DFT results

tetragonal WRuIr₂ (I4̄m2)
functional: r2SCAN
unit cell volume (8 atoms): 115.0 Å³
volume per atom: 14.37 Å³

tetragonal cesium strontium bromide (CsSrBr₃) (P4/mbm)
functional: PBEsol+D3
unit cell volume: 383.3 Å³
number of atoms in the cell: 10

Mo3AsP2 (P-6m2)
functional: mBEEF
unit cell volume: 87.66 Å³
number of formula units Z: 1

monoclinic vanadium sesquisulfide (V₂S₃) (C2/c)
functional: r2SCAN
unit cell volume: 343.6 Å³
number of formula units Z: 4
volume per atom: 17.18 Å³

C14 FeBe2 (P63/mmc)
functional: r2SCAN
unit cell volume: 103.4 Å³
number of formula units Z: 4
volume per atom: 8.620 Å³

monoclinic rhodium silicide (RhSi) (P2₁/c)
functional: B3LYP
unit cell volume (8 atoms): 110.2 Å³
volume per atom: 13.78 Å³

scheelite-type sodium perrhenate
functional: PBEsol
unit cell volume: 332.9 Å³
number of formula units Z: 4

hexagonal TaRuP (P6̄2m)
functional: r2SCAN
unit cell volume (9 atoms): 126.5 Å³
volume per atom: 14.05 Å³

tetragonal Ag₃ZnGa₁₂ (P4/mmm)
functional: r2SCAN
unit cell volume (16 atoms): 279.0 Å³

orthorhombic HfGe₂SiO₈ (Cmmm)
functional: PBEsol
unit cell volume (Z = 2): 233.1 Å³
volume per atom: 9.714 Å³

monoclinic W₄Te₃Se₅ (Cm)
functional: rev-vdW-DF2
unit cell volume: 540.7 Å³
number of formula units Z: 2
volume per atom: 22.53 Å³

trigonal Rb₃Li₂PuF₉ (P3̄m1)
functional: r²SCAN+U
unit cell volume (Z = 1): 239.4 Å³
volume per atom: 15.96 Å³